{"compound": "FeSi-type GeRu", "method": "the study of doping limits (r2SCAN, against HSE06's band edges)", "n-type Fermi-level limit below EC [eV]": 0.01, "EF − EV at the p-type doping limit [eV]": -1.24, "minimum of the electron and hole doping limits [eV]": -1.24}
{"compound": "K4S4Sn", "space_group": "No. 114", "method": "the study of doping limits (r2SCAN+rVV10, against HSE06's band edges)", "n-type Fermi-level limit below EC [eV]": 0.41}
{"compound": "ordered CdGeAs1.5P0.5", "space_group": "No. 5", "method": "the study of doping limits (r2SCAN, against HSE06's band edges)", "n-type Fermi-level limit below EC [eV]": -0.45, "EF − EV at the p-type doping limit [eV]": -0.23}